[PBE0] monoclinic ZrO2, Ge(Zr)-Ta(Zr): association energy for Ge(Zr)[+1] + Ta(Zr)[+1] → (Ge(Zr)-Ta(Zr))[+2] (positive means attraction) = -0.07 eV, association energy for Ge(Zr)[0] + Ta(Zr)[+1] → (Ge(Zr)-Ta(Zr))[+1] (positive means attraction) = 0.20 eV, association energy for Ge(Zr)[−2] + Ta(Zr)[+1] → (Ge(Zr)-Ta(Zr))[−1] (positive means attraction) = 0.46 eV
[DFT-r2SCAN] Sc2GeS4 [Pnma]: average phonon frequency of the Sc atoms = 209 cm⁻¹, average phonon frequency of the Ge atoms = 104 cm⁻¹, average phonon frequency of the S atoms = 229 cm⁻¹
[r²SCAN+rVV10] NiAl (110)/YF3 (010): equilibrium interface separation d_eq = 2.54 Å
[r²SCAN+rVV10] KSb3S5(12-1) [P2_1/c]: surface energy per unit area = 0.30 J/m²
[DFT-r2SCAN] Pt3Zn2O8 [C2/m]: distance to the convex hull = 40 meV/atom, E_coh = 4.20 eV/atom, theoretical density = 9.32 g/cm^3, formation energy with SOC = -0.932 eV/atom
[r²SCAN+U] Mg3Mn3O10B2 [P1]: formation energy per atom = -2.60 eV/atom
[DSH] PtS [P42/m], Mo substituting for Pt (site 3 of 3), 1 in 16 (remark: doubtful): calculated widest gap in the density of states around E_F = 0.530 eV; vs experimental value: undoped PtS (tetragonal, B17, P42/mmc): optical gap = 0.8 eV (polycrystal)
[vdW-DF-cx] 2H-MoTe2, sheared by +1.2% between the [11-20] and [0001] axes: softest optical mode frequency at q = 0 (negative if unstable) = 21.12 cm⁻¹
[r²SCAN+rVV10] Ga2SiTe [I-42d], temperature: 300: phonon thermal conductivity along the c axis at 300 K from r2SCAN Boltzmann transport calculations = 11.25 W m-1 K-1
[r²SCAN with HSE06 band edges] ZrO2 covered by In3Ru (remark: a learned potential made the glass; doubtful): p-type SBH = 3.94 eV
[DFT-PBEsol] Pt2Mo [Immm]: softest optical mode frequency at q = 0 (negative if unstable) = 111.0 cm⁻¹
[DFT-r2SCAN] layered perovskite IrSr2O4: perceptual lightness L* = 55, color coordinate a* = -3, CIELAB b* = -3, C* value in CIELAB color space = 4
[r²SCAN+rVV10] TlInTe [P-3m1]: modulus of rigidity (G) = 12 GPa, E = 31 GPa
[r²SCAN+DMFT at 600 K with a fixed double counting, paramagnetic] Al11FeMn3 [P1], double counting: fixed, bands: r2scan, kelvin: 600: calculated paramagnetic-phase band gap from dynamical mean-field theory = 0.0 eV, long-time μ_loc (DMFT) = 1.40 μB, largest instantaneous local magnetic moment along one axis from DMFT = 2.26 μB
[LAK] PtIn2 [Fm-3m], +2.4% biaxial strain in the (111) plane (remark: doubtful): total energy per atom referenced to zero strain = 9.307 meV/atom
[TM] PdRhLaP2 [P4/nmm] (remark: doubtful: it includes the strain energy of another functional's geometry): formation energy per atom = -1.14 eV/atom
[DFT-r2SCAN] CuPd2NiCo [I4mm]: theoretical density = 10.35 g/cm^3, energy relative to competing phases = 57 meV/atom, E_coh = 4.30 eV/atom, density of states at the Fermi level = 0.86 per eV per atom
[r²SCAN+SOC] Co2Ir3 [R-3m]: MCA constant = 5.14 MJ/m³, E_MCA = 1.0 meV per magnetic atom
[SevenNet-0 (machine-learned potential)] Al5GaIr6 [Cmmm]: G_H = 30.05 GPa, E_VRH = 86.50 GPa, Poisson's ratio (Voigt–Reuss–Hill average) = 0.439, polycrystalline P-wave velocity = 4.513 km/s, aggregate shear-wave velocity V_S = 1.489 km/s, θ_D from elastic constants = 210.0 K
[DFT-r2SCAN] Ga2Pd7La3 [I4/mmm]: minimum palladium–gallium bond distance d_min = 2.48 Å, minimum lanthanum–palladium bond distance d_min = 2.94 Å
[DFT-r2SCAN] CoFeTaTiAs2(20-1) [P2_1/m]: surface energy per unit area = 2.02 J/m²
[DFT-HSE06] Li3TlU2Se6 [C2/m]: calculated band gap E_g = 1.03 eV
[DFT-r2SCAN] Mg2Ge2SbP3(30-1) [C2]: surface energy per unit area = 0.69 J/m²
[DFT (LDA)] Rb2TlI3 [Immm], -0.75% biaxial strain in the (001) plane: softest optical mode frequency at q = 0 (negative if unstable) = 24.10 cm⁻¹